First-principles data

Ti3ON3 (I-43m); anisotropic Eliashberg theory in r2SCAN; superconducting temperature by anisotropic Eliashberg theory in r2SCAN, with any correction for spin-orbit coupling: 3.4 K
In4Nb5Ca (P4/mmm, tetragonal), spin-orbit: if heavy; anisotropic Eliashberg theory in r2SCAN; superconducting temperature by anisotropic Eliashberg theory in r2SCAN, with any correction for spin-orbit coupling: 3.8 K
Y5SeS4 (I4/m); anisotropic Eliashberg theory in r2SCAN; superconducting temperature by anisotropic Eliashberg theory in r2SCAN, with any correction for spin-orbit coupling: 4.9 K
CdMg2B2 (R-3m, rhombohedral), spin-orbit: if heavy; anisotropic Eliashberg theory in r2SCAN; superconducting temperature by anisotropic Eliashberg theory in r2SCAN, with any correction for spin-orbit coupling: 14.7 K